DFT results

Task: estimate the DFT (r2SCAN) result for triclinic Cs1 K1 S6 V2 [P1, no. 1].
Answer: crystallographic density Dx 2.91 g/cm^3, formation energy ΔEcp relative to the most competing phases 41 meV per atom and cohesive energy Ec 4.00 eV per atom

Q: What does DFT (r2SCAN) give for orthorhombic Cr1 Cu1 F7 Sr1 [Imma, no. 74]?
A: The crystallographic density Dx is 4.03 g/cm^3, the formation energy ΔEcp relative to the most competing phases is 58 meV per atom and the cohesive energy Ec is 4.55 eV per atom.